Task: estimate the DFT-r2SCAN result for intermetallic BaCa3Cu (Pm-3m, #221).
Answer: wavelength of the reflectance dip 410 nm and dip reflectivity R_dip 36 %

Q: What does DFT-r2SCAN give for the niobium nickel indium carbide Nb4NiInC2 (P-6m2, #187)?
A: The wavelength of the reflectance dip is 550 nm and the dip reflectivity R_dip is 50 %.

Task: estimate the DFT-r2SCAN result for intermetallic YScMgRu (P4mm, #99).
Answer: wavelength of the reflectance dip 660 nm and dip reflectivity R_dip 53 %

Task: estimate the r²SCAN+rVV10 result for In4GeSb2Po (I-42m, #121).
Answer: wavelength of the reflectance dip 440 nm and dip reflectivity R_dip 38 %

Task: estimate the DFT-r2SCAN result for the strontium copper gold arsenide Sr2Cu4AuAs3 (P-4m2, #115).
Answer: wavelength of the reflectance dip 520 nm and dip reflectivity R_dip 35 %

Q: What does r²SCAN+rVV10 give for the actinium nickel bromide Ac2Ni2Br (R-3m, #166)?
A: The wavelength of the reflectance dip is 420 nm and the dip reflectivity R_dip is 37 %.

Task: estimate the DFT-r2SCAN result for BaFeZnGa2 (P4/mmm).
Answer: wavelength of the reflectance dip 560 nm and dip reflectivity R_dip 49 %

Task: estimate the r²SCAN+rVV10 result for the cesium gold bromide Cs3Au2Br7 (I4/mmm, #139).
Answer: wavelength of the reflectance dip 550 nm and dip reflectivity R_dip 7 %

Task: estimate the DFT-r2SCAN result for Zn2SiAs3 (Imm2, #44).
Answer: wavelength of the reflectance dip 520 nm and dip reflectivity R_dip 27 %

Task: estimate the DFT-r2SCAN result for the strontium zinc gallium silicide Sr2Zn4GaSi3 (P-4m2, #115).
Answer: wavelength of the reflectance dip 720 nm and dip reflectivity R_dip 41 %

Q: What does DFT-r2SCAN give for the scandium zinc antimonide Sc2ZnSb (Amm2, #38)?
A: The wavelength of the reflectance dip is 720 nm and the dip reflectivity R_dip is 37 %.

Q: What does DFT-r2SCAN give for intermetallic Cr2CoIr (I4/mmm, #139)?
A: The wavelength of the reflectance dip is 480 nm and the dip reflectivity R_dip is 57 %.

Task: estimate the r²SCAN+rVV10 result for LaSiBi (Cmcm, #63).
Answer: wavelength of the reflectance dip 560 nm and dip reflectivity R_dip 44 %

Q: What does DFT-r2SCAN give for intermetallic Hf4Zn (I4/mmm, #139)?
A: The wavelength of the reflectance dip is 460 nm and the dip reflectivity R_dip is 46 %.

Task: estimate the DFT-r2SCAN result for MgHfZn2 (P4/mmm).
Answer: wavelength of the reflectance dip 520 nm and dip reflectivity R_dip 48 %

Q: What does r²SCAN+rVV10 give for Tl3BiPo (P2_1/m, #11)?
A: The wavelength of the reflectance dip is 560 nm and the dip reflectivity R_dip is 56 %.

Task: estimate the DFT-r2SCAN result for CaAu2ZnAl2 (P-3m1).
Answer: wavelength of the reflectance dip 440 nm and dip reflectivity R_dip 60 %

Q: What does DFT-r2SCAN give for intermetallic Y3RuCu2 (P4/mmm, #123)?
A: The wavelength of the reflectance dip is 400 nm and the dip reflectivity R_dip is 31 %.

Q: What does DFT-r2SCAN give for the calcium bismuth fluoride CaBi2F11 (Ibam, #72)?
A: The wavelength of the reflectance dip is 700 nm and the dip reflectivity R_dip is 2 %.

Q: What does DFT-r2SCAN give for Sr2MgSbO6 (R-3, #148)?
A: The wavelength of the reflectance dip is 650 nm and the dip reflectivity R_dip is 1 %.

Task: estimate the DFT-r2SCAN result for the titanium tantalum carbide TiTa2C3 (Immm, #71).
Answer: wavelength of the reflectance dip 490 nm and dip reflectivity R_dip 30 %

Q: What does DFT-r2SCAN give for intermetallic Mg3IrBi (Pmma, #51)?
A: The wavelength of the reflectance dip is 470 nm and the dip reflectivity R_dip is 46 %.

Q: What does DFT-r2SCAN give for LaIrPN (P4/nmm, #129)?
A: The wavelength of the reflectance dip is 460 nm and the dip reflectivity R_dip is 29 %.

Task: estimate the DFT-r2SCAN result for La6FeSn2 (Fm-3m).
Answer: wavelength of the reflectance dip 600 nm and dip reflectivity R_dip 47 %

Task: estimate the DFT-r2SCAN result for the scandium nickel ruthenium boride Sc2NiRu5B2 (P4/mbm, #127).
Answer: wavelength of the reflectance dip 410 nm and dip reflectivity R_dip 49 %

Q: What does DFT-r2SCAN give for the hafnium phosphide HfP2 (Pnma, #62)?
A: The wavelength of the reflectance dip is 610 nm and the dip reflectivity R_dip is 46 %.

Q: What does DFT-r2SCAN give for Ba4Cu3O6Se (Im-3m, #229)?
A: The wavelength of the reflectance dip is 540 nm and the dip reflectivity R_dip is 9 %.

Task: estimate the DFT-r2SCAN result for TiMoAuAl (Pmmm).
Answer: wavelength of the reflectance dip 530 nm and dip reflectivity R_dip 50 %

Q: What does r²SCAN+rVV10 give for the francium silver bromide Fr3Ag2Br7 (I4/mmm, #139)?
A: The wavelength of the reflectance dip is 520 nm and the dip reflectivity R_dip is 1 %.

Task: estimate the DFT-r2SCAN result for intermetallic TiFeZn4 (F-43m, #216).
Answer: wavelength of the reflectance dip 410 nm and dip reflectivity R_dip 39 %

Q: What does DFT-r2SCAN give for Lu6FeSb2 (P-62m)?
A: The wavelength of the reflectance dip is 420 nm and the dip reflectivity R_dip is 40 %.

Q: What does DFT-r2SCAN give for ordered Sr0.5Ca0.5Ge (Pmc2_1, #26)?
A: The wavelength of the reflectance dip is 430 nm and the dip reflectivity R_dip is 40 %.